1. Al5C3N (space group P63/mmc, #194): r2SCAN vibrational free energy (50 K) 89 meV/atom, vibrational free energy (100 K) 89 meV/atom, vibrational free energy (200 K) 85 meV/atom, vibrational free energy (298 K) 75 meV/atom, vibrational free energy (600 K) 14 meV/atom, vibrational free energy (1000 K) -120 meV/atom
2. LiSrAs (space group Pnma, #62): r2SCAN vibrational free energy (50 K) 33 meV/atom, vibrational free energy (100 K) 29 meV/atom, vibrational free energy (200 K) 10 meV/atom, vibrational free energy (298 K) -19 meV/atom, vibrational free energy (600 K) -152 meV/atom, vibrational free energy (1000 K) -388 meV/atom
3. Pr2SiO4Te (space group Pbcm, #57): r2SCAN vibrational free energy (50 K) 65 meV/atom, vibrational free energy (100 K) 62 meV/atom, vibrational free energy (200 K) 49 meV/atom, vibrational free energy (298 K) 29 meV/atom, vibrational free energy (600 K) -70 meV/atom, vibrational free energy (1000 K) -256 meV/atom
4. Cd3ZnTe4 (space group P-43m, #215): r2SCAN+rVV10 vibrational free energy (50 K) 18 meV/atom, vibrational free energy (100 K) 10 meV/atom, vibrational free energy (200 K) -20 meV/atom, vibrational free energy (298 K) -63 meV/atom, vibrational free energy (600 K) -236 meV/atom, vibrational free energy (1000 K) -526 meV/atom
5. YbOCl (space group R-3m): r2SCAN+rVV10 vibrational free energy (50 K) 47 meV/atom, vibrational free energy (100 K) 45 meV/atom, vibrational free energy (200 K) 31 meV/atom, vibrational free energy (298 K) 8 meV/atom, vibrational free energy (600 K) -101 meV/atom, vibrational free energy (1000 K) -304 meV/atom
6. Na2Y2O(BO3)2 (space group P21/c, #14): r2SCAN vibrational free energy (50 K) 83 meV/atom, vibrational free energy (100 K) 82 meV/atom, vibrational free energy (200 K) 73 meV/atom, vibrational free energy (298 K) 57 meV/atom, vibrational free energy (600 K) -24 meV/atom, vibrational free energy (1000 K) -184 meV/atom
7. Mg5Te4Se (space group P3m1, #156): r2SCAN+rVV10 vibrational free energy (50 K) 29 meV/atom, vibrational free energy (100 K) 24 meV/atom, vibrational free energy (200 K) 1 meV/atom, vibrational free energy (298 K) -33 meV/atom, vibrational free energy (600 K) -178 meV/atom, vibrational free energy (1000 K) -431 meV/atom
8. CeOs4P12 (space group Im-3, #204): r2SCAN vibrational free energy (50 K) 53 meV/atom, vibrational free energy (100 K) 52 meV/atom, vibrational free energy (200 K) 42 meV/atom, vibrational free energy (298 K) 24 meV/atom, vibrational free energy (600 K) -71 meV/atom, vibrational free energy (1000 K) -254 meV/atom
9. Sr3Y(BO3)3 (space group R-3): r2SCAN vibrational free energy (50 K) 86 meV/atom, vibrational free energy (100 K) 84 meV/atom, vibrational free energy (200 K) 73 meV/atom, vibrational free energy (298 K) 56 meV/atom, vibrational free energy (600 K) -30 meV/atom, vibrational free energy (1000 K) -195 meV/atom
10. Ag2NiO2 (space group R-3m, #166): r2SCAN+U vibrational free energy (50 K) 40 meV/atom, vibrational free energy (100 K) 37 meV/atom, vibrational free energy (200 K) 20 meV/atom, vibrational free energy (298 K) -6 meV/atom, vibrational free energy (600 K) -127 meV/atom, vibrational free energy (1000 K) -347 meV/atom
11. LiZnPO4·H2O (space group Pna21): r2SCAN vibrational free energy (50 K) 130 meV/atom, vibrational free energy (100 K) 129 meV/atom, vibrational free energy (200 K) 121 meV/atom, vibrational free energy (298 K) 107 meV/atom, vibrational free energy (600 K) 35 meV/atom, vibrational free energy (1000 K) -108 meV/atom
12. Rb3CrCl6 (space group R-3c): r2SCAN+U+rVV10 vibrational free energy (50 K) 26 meV/atom, vibrational free energy (100 K) 20 meV/atom, vibrational free energy (200 K) -4 meV/atom, vibrational free energy (298 K) -39 meV/atom, vibrational free energy (600 K) -191 meV/atom, vibrational free energy (1000 K) -451 meV/atom